Calculated properties

When Sr5GeAs2 in P-1, no. 2 is calculated with DFT-HSE06, the volume of the unit cell (16 atoms) is 538.6 Å³.
We ran DFT-r2SCAN on Y5Pd2Sn in I4/mcm and found that its volume of the unit cell is 828.5 Å³, its number of atoms in the cell is 32 and its volume per atom is 25.89 Å³.
We ran DFT-PBEsol on Mg3WN3 in Cmcm, no. 63 and found that its volume of the unit cell is 320.3 Å³ and its number of formula units Z is 4.
We ran DFT-r2SCAN on Mg2ScAu in F-43m, no. 216 and found that its volume of the unit cell is 306.4 Å³, its number of formula units Z is 4 and its volume per atom is 19.15 Å³.